Computed values

YIn₄As₅ in I-4m2 by r2SCAN meta-GGA -> unit cell volume 591.4 Å³, number of atoms in the cell 20
GeSi₃ in R3 by GFN1-xTB (tight binding) -> unit cell volume (hexagonal axes) 812.6 Å³, number of formula units Z 9, volume per atom 22.57 Å³
Ag₄Zn₅Ga₂ in C2/m by r2SCAN meta-GGA -> volume of the conventional unit cell 357.7 Å³, number of atoms in the cell 22
Rh8Pd in I4/mmm by r2SCAN meta-GGA -> unit cell volume 249.3 Å³, number of formula units Z 2